Calculated properties

crystal & space group & method & result \\
\hline
hexagonal Ta$_{4}$GaC$_{2}$S & #187 & DFT (r2SCAN) & average volume of tantalum atoms by Bader partitioning 12.9 Å3; average volume of gallium atoms by Bader partitioning 19.3 Å3; average volume of carbon atoms by Bader partitioning 11.2 Å3; average volume of sulfur atoms by Bader partitioning 17.8 Å3 \\
monoclinic Sr$_{3}$Au$_{4}$As$_{2}$ & #12 & r²SCAN+rVV10 & average volume of strontium atoms by Bader partitioning 18.5 Å3; average volume of gold atoms by Bader partitioning 27.8 Å3; average volume of arsenic atoms by Bader partitioning 26.8 Å3 \\